Computed values

DFT (r2SCAN) run on C14 Laves phase ScTc2 in P63/mmc finished: width of the hyperbolic energy window = 0.00 eV, chroma C* = 5, color coordinate L* = 83.7, a* value = 2, colour coordinate b* = 5, lowest principal plasma energy = 4.33 eV